Computed values

* La3Pd4Al7 (C2/m): r²SCAN+rVV10 volume of the conventional unit cell (Z = 2) 549.9 Å³
* Ba24CrSi7O40 (I-4m2): r²SCAN unit cell volume 2413 Å³, number of atoms in the cell 144
* GaB3N3Sb (Cm): PBE+D3(BJ) cell volume 197.4 Å³, number of formula units Z 2
* monoclinic Cu2 Hg1 S2 (C2/m, #12): r²SCAN cell volume V (Z = 2) 190.0 Å³
* orthorhombic Si2 Sn1 (Imm2, #44): GFN1-xTB (tight binding) volume of the unit cell (Z = 4) 300.1 Å³, volume per atom 25.01 Å³
* chalcopyrite CuGaS2 (I-42d): B3LYP unit cell volume (16 atoms) 317.6 Å³
* orthorhombic C1 Si3 Sn4 (Pmm2, #25): PET-OMat-S (machine-learned potential) unit cell volume (Z = 1) 197.4 Å³, volume per atom 24.68 Å³
* TiVMn2S8 (P-1): r²SCAN+rVV10 cell volume V 220.4 Å³, number of atoms in the cell 12
* ZrRuIrSi2 (I-4m2): HISS unit cell volume (10 atoms) 151.8 Å³
* tetragonal Al3 Ba1 Pt1 (I4mm, #107): r²SCAN unit cell volume (Z = 2) 221.9 Å³
* orthorhombic Ca1 O2 Zn1 (Pnma, #62): PBEsol cell volume 188.8 Å³, number of formula units Z 4
* HfTaB4 (P6/mmm): TM unit-cell volume (Z = 1) 56.18 Å³
* hexagonal Ni3 Y1 Zn2 (P6/mmm, #191): BEEF-vdW volume of the conventional unit cell (Z = 1) 90.70 Å³, volume per atom 15.12 Å³
* orthorhombic Ba2 Bi4 Cd2 Na1 (Cmce, #64): r²SCAN conventional cell volume (Z = 4) 1190 Å³, volume per atom 33.05 Å³
* CsRh2Ge2 (I4/mmm): r²SCAN+rVV10 conventional cell volume 245.1 Å³, number of atoms in the cell 10
* FeCo6Ni (Pm): PBEsol unit cell volume 83.83 Å³, number of atoms in the cell 8